cubic LiYNiSi (space group F-43m, #216), using the LiYPdSi cell parameters; r2SCAN meta-GGA; lowest optical phonon frequency at Γ (imaginary shown as negative): 116.5 1/cm
Ga5AlP4Sb2 (space group Pmm2); PET-OMat-S (machine-learned potential); Debye temperature from elastic constants: 346.4 K